Simulation summary

When Co(100) (Fm3̄m) deposited on AlGaAs₂(001) (P4̄m2) [zincblende (100)] is calculated with r²SCAN+rVV10 (remark: this method failed a lab check: work of separation), the work of separation is 2.00 J/m².

When tetragonal barium lanthanum manganese oxide (BaLaMn₂O₅) in #123 is calculated with r²SCAN+U, the quadrupole coupling size (La) is 35.8 MHz, the highest NQR line (La) is 7.67 MHz, the field gradient Vzz (Mn) is -0.24 ×10²¹ V/m², the field gradient's asymmetry (Mn) is 0.00, the quadrupole coupling size (Mn) is 1.92 MHz and the highest NQR line (Mn) is 0.577 MHz.